Computed values

formula	symmetry	system	theory	remark	result
trigonal Po1 Se2 Sr3	P-3m1, No. 164	-	r²SCAN+rVV10	-	avg. Bader vol. (Sr) 20.1 Å^3; avg. Bader vol. (Po) 53.1 Å^3; avg. Bader vol. (Se) 42.9 Å^3
triclinic calcium magnesium pyrophosphate	P-1, No. 2	300 K	DFT-r2SCAN	-	frequency below which phonons contribute 50% of κ_L 82 cm-1; frequency below which phonons contribute 90% of κ_L 298 cm-1
tetragonal Fe2 In3 Ru1	P4/mmm, No. 123	-	SevenNet-l3i5 (machine-learned potential)	-	c44 43.04 GPa; Poisson's ratio (Hill) 0.381; v_L (polycrystal) 4.030 km/s; v_t (polycrystal) 1.768 km/s; Θ_D (elastic) 233.2 K
URuGa5	P4/mmm	+3.6% shear strain between [110] and [001]	PBEsol+SOC	not the ground state; doubtful	magnetic moment per atom 0.10 μB/atom